| crystal | symmetry | theory | remark | result |
|---|---|---|---|---|
| hexagonal Ca₆Sn₂P (calcium tin phosphide) | P6̄2m | r2SCAN | - | volume 30 Å³/atom |
| LaPdAg2In4 | R-3m | r2SCAN | metallic, and in good metals electrons carry most of the heat | bulk over shear modulus 3.38; longitudinal sound speed 3.46 km/s; transverse sound speed 1.60 km/s; mean sound speed 1.80 km/s; Debye temperature 190 K; minimum lattice thermal conductivity 0.46 W/(m K) |